r2SCAN, harmonic, at constant volume predicts that SnZrO4 (Cmmm) has a harmonic heat capacity at 298 K by r2SCAN of 113.4 J/(mol K).
r2SCAN+rVV10, harmonic, at constant volume predicts that InScTe3 (P3m1) has a harmonic heat capacity at 298 K by r2SCAN of 120.5 J/(mol K).
r2SCAN, harmonic, at constant volume gives W4BaO12 (Im-3m) a harmonic heat capacity at 298 K by r2SCAN of 320 J/(mol K).
r2SCAN+D4, harmonic, at constant volume gives Li2SiSe3 (Cmc21) a harmonic heat capacity at 298 K by r2SCAN of 131.4 J/(mol K).
r2SCAN, harmonic, at constant volume predicts that V8WGe (P2/m) has a harmonic heat capacity at 298 K by r2SCAN of 228 J/(mol K).
r2SCAN, harmonic, at constant volume gives Ti3O13P3 (P21/m) a harmonic heat capacity at 298 K by r2SCAN of 308 J/(mol K).
r2SCAN+rVV10, harmonic, at constant volume gives Cu8Ge3 (P21/m) a harmonic heat capacity at 298 K by r2SCAN of 262 J/(mol K).
r2SCAN, harmonic, at constant volume gives V4RbO10 (C2/m) a harmonic heat capacity at 298 K by r2SCAN of 280 J/(mol K).